First-principles data

formula, symmetry, case, method, remark, result
barium aluminum sulfide, "I422, tetragonal", temperature: 600 K, r2SCAN+rVV10, -, 50% thermal conductivity accumulation frequency 83 cm⁻¹; 90% thermal conductivity accumulation frequency 268 cm⁻¹
Zr5CS5, C2/m, -, r²SCAN, -, volume per atom 18.4 Å3/atom
Sc4SbS3(10-11), "P63/mmc, hexagonal", -, r²SCAN, "on the first side of (10−11), with the saddle 0.76 eV below the gas", r2SCAN E_act for surface dissociation of NH3 (gas-phase initial state) 0.00 eV
Mg2BrI3, Pm, -1.5% uniaxial strain along [010], MACE-MPA-0+D3(BJ) (machine-learned potential), -, strain energy 1.101 meV per atom; uniaxial stress (tension positive) -0.731 GPa